When Al5Ir6Ti [Immm] is calculated with r2SCAN, the avg. Im ε_inter for λ from 800 to 2500 nm is 23.